## SrSi$_6$N$_8$ (Imm2), P on the N site (PN), 4c position, (x, y, z) = (0.21, 0, 0.56), growth chemical potentials minimizing the defect's E$_{form}$
r2SCAN with HSE06 band edges results
formation energy E$_f$ of the defect with charge +2 for a Fermi level at the top of the valence band: 0.40 eV
formation energy E$_f$ of the defect with charge +1 for a Fermi level at the top of the valence band: 0.65 eV
formation energy E$_f$ of the defect with charge 0 for a Fermi level at the top of the valence band: 1.79 eV

## Pd$_3$Sn(111) (Pm$\bar{3}$m)/In$_2$Ge$_2$O$_7$(110) (C2/m)
r2SCAN+rVV10 results
remark: this method failed a lab check: work of separation
ideal work of separation (W$_{sep}$): 1.16 J/m^2

## Y$_4$P$_3$ (R$\bar{3}$m)
r2SCAN+rVV10 results
volume-normalised absorption cross-section of a small spherical particle in water over 400–700 nm: 16 μm²/μm³
volume-normalised absorption cross-section of a small spherical particle in water over 700–1350 nm: 9.5 μm²/μm³

## Sc$_4$CS$_3$ (Cmmm)
DFT (r2SCAN) results
bulk modulus: 115 GPa